Simulation summary

r2SCAN predicts that Hf2Fe2Co5 (space group Fmmm) has a DOS(EF) (with SOC) of 0.65 per eV per atom and a spin-orbit-corrected cohesive energy E_coh of 5.13 eV/atom. r2SCAN predicts that CaZr2Ir2 (space group #139) has a L* of 71, an a* value of -3, a b* of 2 and a CIE 1976 a,b chroma of 3. r²SCAN+U gives NaBiCu2O4 (space group #129) a Vzz at the O nucleus of -7.06 ×10²¹ V/m², an O quadrupolar asymmetry parameter ηQ of 0.72, an abs(CQ) for O of 4.37 MHz and a position of the highest-frequency peak in the oxygen NQR spectrum of 1.21 MHz. r²SCAN+rVV10 predicts that C19H13Cl2NO2S (space group #2) has an abs(CQ) for S of 40.0 MHz and a position of the highest-frequency peak in the sulfur NQR spectrum of 21.8 MHz. r2SCAN gives a Pt2Ge contact on ZnO(10-10) an interfacial energy per unit area (γ_int) of 1.01 J/m2. r2SCAN gives Li3Mn5Ni5Ge5 (space group #5) a maximum atomic magnetic moment μ_max of 3.67 μ_B, a magnetization of 0.93 T, a Fermi-level spin polarization magnitude of 34 % and a ferromagnetic stabilization energy relative to the lowest competing magnetic order of 125 meV per magnetic atom. r2SCAN predicts that Heusler Pd2HfAl (space group Fm-3m) has a formation energy of -0.83 eV/atom. r2SCAN predicts that Sr2In7Ge (space group P-4m2) has a Sr-4d N(EF) per eV per Sr atom of 0.13, an In-5s N(EF) per eV per In atom of 0.036, an In-5p N(EF) per eV per In atom of 0.16, a Ge-4s N(EF) per eV per Ge atom of 0.088 and a Ge-4p N(EF) per eV per Ge atom of 0.24. r²SCAN+rVV10 gives tetragonal PbTiO3(100) with a Sb2S3(101) overlayer a work of interfacial separation of 0.59 J/m2, a shortest film–substrate distance of 2.16 Å and an interface dipole of 1.07 eV. G0W0@r²SCAN predicts that Th4Ni2C5 (space group #47) has a hot-electron lifetime at 2 eV (G0W0) of 7.5 fs, an inelastic mean free path (IMFP) of 2 eV electrons from G₀W₀ of 1.9 nm, an inelastic mean free path (IMFP) of 5 eV electrons from G₀W₀ of 0.4 nm, a G0W0 hole lifetime at 2 eV of 4.1 fs and a hole IMFP at 2 eV (G0W0) of 0.8 nm. r2SCAN gives cubic Laves phase NpRu2 an elastic shear modulus of 26.0 GPa, a modulus of elasticity of 74.2 GPa, a Poisson's coefficient ν of 0.43, a calculated density of 13.8 g cm⁻³, an incompressibility K of 168 GPa and a Ranganathan–Ostoja-Starzewski anisotropy index of 1.2. r2SCAN gives CoRhPd (space group #63) a width of the photon-energy range with hyperbolic dispersion of 0.00 eV and an avg. Im ε_inter for λ from 800 to 2500 nm of 53. r2SCAN predicts that lithium stannate (Li2SnO3) (space group #65) has a frequency of the lowest Γ-point optical mode (negative values denote imaginary frequencies) of 243.3 1/cm. r²SCAN+SOC predicts that holes in Cu2ZnSnSe2S2 (space group #42) (remark: The undoped crystal's own electrons and holes change the coefficient by 10 μV/K or more up to 10¹⁸ per cm³ at 300 K, up to 10¹⁹ at 600 K and up to 10²⁰ at 900 K, and the second set's often at heavier doping and lower temperature too. Those values, of which some even have their sign reversed, hang on the gap, and on giving electrons and holes the same relaxation time. r2SCAN usually makes a gap too narrow. HSE06 gives these bands a gap of 0.82 eV) has a (S²σ/τ)_max at room temperature subject to abs(S) ≥ 100 μV/K of 12 ×10¹⁰ W/(m K² s). r2SCAN gives Y6Si2AsSe3 (space group #12) an unscreened plasma frequency of 3.15 eV, an rms Fermi velocity ⟨v_F²⟩^(1/2) of 7.18 ×10⁵ m/s, an interconnect figure of merit ρλ of 36.8 ×10⁻¹⁶ Ω m², a minimum plasma frequency of 2.70 eV, a ħω_p (max) of 3.46 eV and a ρλ product along the best axis of 31.5 ×10⁻¹⁶ Ω m². PBEsol gives B2NP (space group #115) (ε_biax = -1.5% in the (110) plane) a volume of 8.3 Å³ per atom.